Simulation summary

MnZnSb [P21/m] | DFT (r2SCAN) | E above hull: 38 meV/atom | D(E<sub>F</sub>): 0.40 per eV per atom | unenhanced Sommerfeld coefficient γ: 2.82 mJ/(mol K²) | mass density: 7.09 g/cm³ | spin-orbit-corrected formation energy per atom: -0.124 eV per atom; vs observed: MnZnSb (ZrSiSe type, P4/nmm): density = 7.11 g/cm³ (refined occupancies Mn 0.889, Zn 0.942, X-ray diffraction)
La5RhIr2 [Cmcm] | DFT (r2SCAN) | E above hull: 69 meV/atom | E<sub>coh</sub> per atom: 5.57 eV per atom | D(E<sub>F</sub>): 0.63 per eV per atom | unenhanced Sommerfeld coefficient γ: 11.92 mJ/(mol K²) | mass density: 7.29 g/cm³ | spin-orbit-corrected formation energy per atom: -0.623 eV per atom
CrMnAl2 [P4mm] | DFT (r2SCAN) | E above hull: 156 meV/atom | E<sub>coh</sub> per atom: 3.60 eV per atom | D(E<sub>F</sub>): 0.53 per eV per atom | unenhanced Sommerfeld coefficient γ: 4.96 mJ/(mol K²) | mass density: 4.84 g/cm³
Ba2Pd4CuGe3 [P-4m2] | DFT (r2SCAN) | E above hull: 73 meV/atom | E<sub>coh</sub> per atom: 4.19 eV per atom | D(E<sub>F</sub>): 0.49 per eV per atom | unenhanced Sommerfeld coefficient γ: 11.6 mJ/(mol K²) | mass density: 7.86 g/cm³
monoclinic TaTe<sub>3</sub> [P2<sub>1</sub>/m] | r²SCAN+rVV10 | E above hull: 1 meV/atom | E<sub>coh</sub> per atom: 4.31 eV per atom | D(E<sub>F</sub>): 0.21 per eV per atom | unenhanced Sommerfeld coefficient γ: 2.00 mJ/(mol K²) | mass density: 8.48 g/cm³ | spin-orbit-corrected formation energy per atom: -0.338 eV per atom
Pd2CuGa6 [P-3m1] | DFT (r2SCAN) | E above hull: 10 meV/atom | E<sub>coh</sub> per atom: 3.57 eV per atom | D(E<sub>F</sub>): 0.30 per eV per atom | unenhanced Sommerfeld coefficient γ: 6.48 mJ/(mol K²) | mass density: 7.63 g/cm³
trigonal CoCu [P3m1] | DFT (r2SCAN) | E above hull: 41 meV/atom | E<sub>coh</sub> per atom: 4.27 eV per atom | D(E<sub>F</sub>): 0.51 per eV per atom | unenhanced Sommerfeld coefficient γ: 2.38 mJ/(mol K²) | mass density: 9.15 g/cm³
Ag2Ga3Al3 [C2/m] | DFT (r2SCAN) | E above hull: 145 meV/atom | E<sub>coh</sub> per atom: 3.01 eV per atom | D(E<sub>F</sub>): 0.32 per eV per atom | unenhanced Sommerfeld coefficient γ: 6.00 mJ/(mol K²) | mass density: 6.04 g/cm³
tetragonal HfIr<sub>2</sub>Pd [P4/mmm] | DFT (r2SCAN) | E above hull: 85 meV/atom | E<sub>coh</sub> per atom: 6.95 eV per atom | D(E<sub>F</sub>): 0.56 per eV per atom | unenhanced Sommerfeld coefficient γ: 5.32 mJ/(mol K²) | mass density: 18.01 g/cm³ | spin-orbit-corrected formation energy per atom: -0.775 eV per atom
MgIn6Bi2 [C2/c] | r²SCAN+rVV10 | E above hull: 65 meV/atom | E<sub>coh</sub> per atom: 2.54 eV per atom | D(E<sub>F</sub>): 0.41 per eV per atom | unenhanced Sommerfeld coefficient γ: 8.73 mJ/(mol K²) | mass density: 7.69 g/cm³ | spin-orbit-corrected formation energy per atom: -0.001 eV per atom
tetragonal SrPdSnGe<sub>2</sub> [I4mm] | DFT (r2SCAN) | E above hull: 31 meV/atom | E<sub>coh</sub> per atom: 3.92 eV per atom | D(E<sub>F</sub>): 0.34 per eV per atom | unenhanced Sommerfeld coefficient γ: 4.05 mJ/(mol K²) | mass density: 6.71 g/cm³ | spin-orbit-corrected formation energy per atom: -0.540 eV per atom
CaMg3Rh [P21/m] | DFT (r2SCAN) | E above hull: 68 meV/atom | E<sub>coh</sub> per atom: 2.79 eV per atom | D(E<sub>F</sub>): 0.44 per eV per atom | unenhanced Sommerfeld coefficient γ: 5.15 mJ/(mol K²) | mass density: 3.15 g/cm³
hexagonal DyPtIn [P-62m] | DFT (r2SCAN) (remark: 4f levels left out) | E above hull: 0.0 meV/atom | D(E<sub>F</sub>): 0.80 per eV per atom | unenhanced Sommerfeld coefficient γ: 5.67 mJ/(mol K²) | mass density: 12.17 g/cm³ | spin-orbit-corrected formation energy per atom: -1.133 eV per atom
Sc4CuGaAl2 [R-3m] | DFT (r2SCAN) | E above hull: 73 meV/atom | E<sub>coh</sub> per atom: 4.20 eV per atom | D(E<sub>F</sub>): 0.69 per eV per atom | unenhanced Sommerfeld coefficient γ: 13.04 mJ/(mol K²) | mass density: 4.08 g/cm³
tetragonal Mg<sub>5</sub>RhIn<sub>2</sub> [I4/mmm] | DFT (r2SCAN) | E above hull: 90 meV/atom | E<sub>coh</sub> per atom: 2.54 eV per atom | D(E<sub>F</sub>): 0.32 per eV per atom | unenhanced Sommerfeld coefficient γ: 6.08 mJ/(mol K²) | mass density: 4.74 g/cm³
CaIn4SnS8 [R3m] | r²SCAN+rVV10 | E above hull: 105 meV/atom | E<sub>coh</sub> per atom: 3.80 eV per atom | D(E<sub>F</sub>): 0.22 per eV per atom | unenhanced Sommerfeld coefficient γ: 7.4 mJ/(mol K²) | mass density: 4.20 g/cm³ | spin-orbit-corrected formation energy per atom: -0.874 eV per atom